Calculated properties

formula & space group & system & theory & result \\
\hline
U$_{2}$PS & R-3m, rhombohedral & - & DFT (r2SCAN) & interband ε$_{2}$ at 3 eV 7.9; interband ε$_{2}$ at 5 eV 7.7 \\
BiFeInTe$_{4}$ & Pc, monoclinic & - & r²SCAN+rVV10 & maximum on-site magnetic moment 3.12 μB; magnetic polarization J 0.00 T; min(E$_{non}$-FM) − E$_{FM}$ -268 meV per magnetic atom \\
Ca6Au5In & Cmmm & - & DFT (r2SCAN) & mean Ca Bader volume 14.0 Å³; mean Au Bader volume 34.6 Å³; mean In Bader volume 33.7 Å³ \\
gamagarite (Ba$_{2}$FeV$_{2}$O$_{8}$(OH)) & - & - & r²SCAN+U & elastic stiffness constant C$_{46}$ 1.8 GPa \\
Ag3PS4 & Pmn21 & +1% biaxial strain in the (001) plane & DFT-PBEsol & lowest optical phonon frequency at Γ (imaginary shown as negative) 25.37 cm⁻¹ \\
Zn4SSeTe2 & I-4 & - & Stillinger-Weber (force field) & G$_{VRH}$ 33.37 GPa; Young's modulus (Voigt–Reuss–Hill average) 88.23 GPa; elastic stiffness coefficient c$_{11}$ 113.8 GPa; elastic stiffness coefficient c$_{12}$ 62.00 GPa; elastic stiffness coefficient c$_{13}$ 67.92 GPa; elastic stiffness coefficient c$_{33}$ 121.4 GPa \\
HfMgTi$_{2}$P$_{2}$ & I4mm, tetragonal & - & SevenNet-0 (machine-learned potential) & lowest optical phonon frequency at Γ (imaginary shown as negative) 106.9 cm⁻¹ \\
SrAg$_{2}$Si$_{2}$ & I4/mmm, tetragonal & on the lattice of SrAg2Zn2 & DFT (r2SCAN) & bulk resistivity at room temperature 16.8 μΩ cm \\
Nb$_{6}$PdPt & Pm-3, cubic & - & DFT (r2SCAN) & rigidity modulus 85 GPa; Young's modulus 223 GPa \\
SnP3O9 & P312 & - & DFT (r2SCAN) & bulk modulus under hydrostatic loading 31.5 GPa \\
Ga$_{5}$Al$_{3}$TeSe$_{7}$ & P3m1, trigonal & -0.75% biaxial strain in the (0001) plane & rev-vdW-DF2 & m$_{h}$* (harmonic average over directions) 0.264 m0; energy relative to the unstrained structure 1.058 meV per atom; mean in-plane normal stress in the tension-positive convention -0.808 GPa \\
C$_{15}$H$_{14}$FNO$_{2}$ & P-1, triclinic & - & r²SCAN+rVV10 & convex hull distance ΔE$_{hull}$ 218 meV per atom; crystal binding energy relative to isolated atoms 5.05 eV/atom; density 1.44 g/cc \\